Simulation summary

Calculations on GaPdHf$_{4}$ in I422, #97 with PET-MAD-S 1.6 (machine-learned potential) yield a lowest q = 0 optical phonon frequency ν$_{opt}$ (minus sign if imaginary) of 84.26 1/cm.
Calculations on AuIr$_{5}$ in P4/mmm, #123 with PET-OMat-S (machine-learned potential) yield a lowest q = 0 optical phonon frequency ν$_{opt}$ (minus sign if imaginary) of 63.23 1/cm.
Calculations on Ga2SiS in I-42d (+2% uniaxial strain along [100], other dimensions held) with r²SCAN yield a lowest q = 0 optical phonon frequency ν$_{opt}$ (minus sign if imaginary) of 83.75 1/cm, a relative permittivity ε$_{r}$ (electronic contribution, averaged over directions) of 10.31 and a static refractive index n(0) averaged over directions of 3.211.
With GGA-PBEsol, we obtain for TiBaAs$_{2}$ in P6$_{3}$/mmc, #194 a lowest q = 0 optical phonon frequency ν$_{opt}$ (minus sign if imaginary) of 67.83 1/cm.
With GGA-PBEsol, we obtain for NbW2Pt3 in P4/mmm a lowest q = 0 optical phonon frequency ν$_{opt}$ (minus sign if imaginary) of 70.65 1/cm, an ab-plane electron-phonon resistivity at room temperature of 15.43 micro-ohm cm, a c-axis electron-phonon resistivity at room temperature of 25.68 micro-ohm cm, a λ of 0.588 and an electron mean free path at room temperature of 6.540 nm.
Calculations on InRh$_{2}$Mg in Fm$\bar{3}$m, #225 with GGA-PBEsol yield a lowest q = 0 optical phonon frequency ν$_{opt}$ (minus sign if imaginary) of 166.3 1/cm.
Calculations on ordered AlAs$_{0.6}$Sb$_{0.4}$ in R3m, #160 with r²SCAN yield a lowest q = 0 optical phonon frequency ν$_{opt}$ (minus sign if imaginary) of 43.70 1/cm, a direction-averaged lattice contribution to the thermal conductivity at room temperature of 40.23 W/(m K), a κ$_{lat}$ ⊥ c at room temperature of 46.84 W/(m K) and an average κ$_{L}$ at room temperature (isotopically pure) of 40.94 W/(m K).
Calculations on Cu$_{2}$CdBaP$_{2}$ in P$\bar{3}$m1, #164 (on the lattice of BaMgCu2P2) with r²SCAN yield a lowest q = 0 optical phonon frequency ν$_{opt}$ (minus sign if imaginary) of 85.83 1/cm.